{"formula": "aluminum sulfide (Al11S16)", "sg": "P-4m2", "xc": "r²SCAN", "reflectivity for light of wavelength 450 nm [%]": 19, "reflectivity for light of wavelength 550 nm [%]": 16, "reflectivity for light of wavelength 633 nm [%]": 14, "reflectivity for light of wavelength 650 nm [%]": 13}
{"formula": "vanadium carbide (V4C3)", "sg": "Cmmm", "xc": "r²SCAN", "reflectivity for light of wavelength 450 nm [%]": 50, "reflectivity for light of wavelength 550 nm [%]": 56, "reflectivity for light of wavelength 633 nm [%]": 55, "reflectivity for light of wavelength 650 nm [%]": 55}
{"formula": "Zr4ZnGeC2", "sg": "P-6m2", "xc": "r²SCAN", "reflectivity for light of wavelength 450 nm [%]": 42, "reflectivity for light of wavelength 550 nm [%]": 48, "reflectivity for light of wavelength 633 nm [%]": 51, "reflectivity for light of wavelength 650 nm [%]": 50}
{"formula": "VCuZn", "sg": "Cmme", "xc": "r²SCAN", "reflectivity for light of wavelength 450 nm [%]": 56, "reflectivity for light of wavelength 550 nm [%]": 62, "reflectivity for light of wavelength 633 nm [%]": 60, "reflectivity for light of wavelength 650 nm [%]": 59}
{"formula": "MgNi2Zn2 intermetallic", "sg": "P4/mbm", "xc": "r²SCAN", "reflectivity for light of wavelength 450 nm [%]": 40, "reflectivity for light of wavelength 550 nm [%]": 57, "reflectivity for light of wavelength 633 nm [%]": 60, "reflectivity for light of wavelength 650 nm [%]": 60}
{"formula": "Ba2NiIrGa6 intermetallic", "sg": "R-3m", "xc": "r²SCAN", "reflectivity for light of wavelength 450 nm [%]": 54, "reflectivity for light of wavelength 550 nm [%]": 54, "reflectivity for light of wavelength 633 nm [%]": 53, "reflectivity for light of wavelength 650 nm [%]": 52}
{"formula": "CuNb3Se6", "sg": "P63/mcm", "xc": "r²SCAN", "reflectivity for light of wavelength 450 nm [%]": 41, "reflectivity for light of wavelength 550 nm [%]": 43, "reflectivity for light of wavelength 633 nm [%]": 39, "reflectivity for light of wavelength 650 nm [%]": 39}
{"formula": "Cu5Al2Si", "sg": "Pbam", "xc": "r²SCAN", "reflectivity for light of wavelength 450 nm [%]": 65, "reflectivity for light of wavelength 550 nm [%]": 66, "reflectivity for light of wavelength 633 nm [%]": 67, "reflectivity for light of wavelength 650 nm [%]": 68}
{"formula": "titanium osmium silicide (TiOsSi)", "sg": "Ima2", "xc": "r²SCAN", "reflectivity for light of wavelength 450 nm [%]": 55, "reflectivity for light of wavelength 550 nm [%]": 54, "reflectivity for light of wavelength 633 nm [%]": 54, "reflectivity for light of wavelength 650 nm [%]": 53}
{"formula": "PdAuAl", "sg": "Cmcm", "xc": "r²SCAN", "reflectivity for light of wavelength 450 nm [%]": 37, "reflectivity for light of wavelength 550 nm [%]": 66, "reflectivity for light of wavelength 633 nm [%]": 80, "reflectivity for light of wavelength 650 nm [%]": 81}
{"formula": "scandium gold silicide (Sc5Au2Si2)", "sg": "Cmce", "xc": "r²SCAN", "reflectivity for light of wavelength 450 nm [%]": 42, "reflectivity for light of wavelength 550 nm [%]": 48, "reflectivity for light of wavelength 633 nm [%]": 51, "reflectivity for light of wavelength 650 nm [%]": 50}
{"formula": "Y3Mg2Zn intermetallic", "sg": "P4/mmm", "xc": "r²SCAN", "reflectivity for light of wavelength 450 nm [%]": 50, "reflectivity for light of wavelength 550 nm [%]": 53, "reflectivity for light of wavelength 633 nm [%]": 54, "reflectivity for light of wavelength 650 nm [%]": 54}
{"formula": "calcium gallium nitride (Ca6Ga2N)", "sg": "Fm-3m", "xc": "r²SCAN", "reflectivity for light of wavelength 450 nm [%]": 37, "reflectivity for light of wavelength 550 nm [%]": 46, "reflectivity for light of wavelength 633 nm [%]": 45, "reflectivity for light of wavelength 650 nm [%]": 45}
{"formula": "Pt5SiAs", "sg": "P4/mmm", "xc": "r²SCAN", "reflectivity for light of wavelength 450 nm [%]": 62, "reflectivity for light of wavelength 550 nm [%]": 67, "reflectivity for light of wavelength 633 nm [%]": 62, "reflectivity for light of wavelength 650 nm [%]": 63}
{"formula": "CaRh6SbAs3", "sg": "P-6m2", "xc": "r²SCAN", "reflectivity for light of wavelength 450 nm [%]": 50, "reflectivity for light of wavelength 550 nm [%]": 52, "reflectivity for light of wavelength 633 nm [%]": 50, "reflectivity for light of wavelength 650 nm [%]": 50}
{"formula": "La2Ni4Si3P", "sg": "P4mm", "xc": "r²SCAN", "reflectivity for light of wavelength 450 nm [%]": 41, "reflectivity for light of wavelength 550 nm [%]": 42, "reflectivity for light of wavelength 633 nm [%]": 44, "reflectivity for light of wavelength 650 nm [%]": 44}